Formula & Method & Interface energy E$_{int}$ [J m-2] \\
\hline
MoB contact to β-Ga$_{2}$O$_{3}$(100) & r²SCAN & 2.50 \\
NiSb contact to Ge(110) & r²SCAN & 0.87 \\